Calculated properties

In the lab, BaCu2S2 (Pnma) shows a band gap of 2.3 eV (α). Within HSE06, orthorhombic BaCu<sub>2</sub>S<sub>2</sub> (Pnma, no. 62) is found to have a calculated least direct gap of 2.07 eV and a calculated band gap with spin-orbit coupling of 2.06 eV.
Within r²SCAN+U, monoclinic FeO<sub>6</sub>V<sub>2</sub> (C2/m, no. 12) is found to have a nearest neighbours (V–O) of 1.66 Å and a nearest neighbours (Fe–O) of 2.00 Å.
tetragonal AlNaSiTe<sub>4</sub> (I-4, no. 82) was studied in HSE06, where its calculated smallest direct gap equals 2.722 eV and its hole mass (harmonic mean over directions) equals 0.648 m_e.
Li interstitial migration in zinc-blende SZn (F-43m, no. 216) (q = +1) was studied in HSE06, where its migration barrier (in all three dimensions) equals 0.60 eV.